First-principles data

PBE predicts that CoPd2Si6 in P-3m1 has a cell volume (9 atoms) of 135.7 Å³. HSE06 predicts that F3NaOSn in P21/c has a cell volume of 333.6 Å³, a number of formula units Z of 4 and a volume per atom of 13.90 Å³.